{"formula": "HfPt2Se5Te", "sg": "Cm", "xc": "rVV10", "remark": "doubtful: the gap is so narrow that the bands may be inverted", "electron band mass [m_e]": 0.93}
{"formula": "C4H10ClNO3", "sg": "P21", "xc": "r²SCAN+rVV10", "electron band mass [m_e]": 4.50}
{"formula": "Li3PmSc2S6", "sg": "C2/m", "xc": "DFT-r2SCAN", "electron band mass [m_e]": 0.61}
{"formula": "Ti2Pt2GaSb", "sg": "I-42d", "xc": "DFT-PBEsol", "remark": "doubtful", "electron band mass [m_e]": 0.61}
{"formula": "Li3USn2Se6", "sg": "C2/m", "xc": "DFT-r2SCAN", "electron band mass [m_e]": 7.30}
{"formula": "palladium(II) selenide", "sg": "P42/mbc", "xc": "DFT-r2SCAN", "electron band mass [m_e]": 0.29}
{"formula": "ordered Sc0.2Al0.8N", "sg": "Imm2", "xc": "DFT-r2SCAN", "electron band mass [m_e]": 0.56}
{"formula": "ordered BTe0.25Se0.75S", "sg": "P1", "xc": "HSE06+D3", "remark": "doubtful", "electron band mass [m_e]": 1.70}
{"formula": "YbCoH3", "sg": "Pm-3m", "xc": "DFT-r2SCAN", "electron band mass [m_e]": 2.30}
{"formula": "Cs2SrPb2Se4", "sg": "C2/m", "xc": "DFT-r2SCAN", "electron band mass [m_e]": 0.39}
{"formula": "ordered Mg0.2Cd0.4Hg0.4S", "sg": "I-4m2", "xc": "DFT-PBEsol", "electron band mass [m_e]": 0.09}
{"formula": "C8H8O2", "sg": "P-1", "xc": "r²SCAN+rVV10", "electron band mass [m_e]": 2.30}
{"formula": "PbHgSSe", "sg": "P3m1", "xc": "TM", "remark": "doubtful", "electron band mass [m_e]": 0.18}
{"formula": "PdP2S6", "sg": "C2", "xc": "HSE06+D3", "electron band mass [m_e]": 0.74}
{"formula": "K2SI3Br3", "sg": "Fmm2", "xc": "SCAN", "electron band mass [m_e]": 0.25}
{"formula": "NaCrTi2O6", "sg": "C2/c", "xc": "r²SCAN+U", "electron band mass [m_e]": 6.80}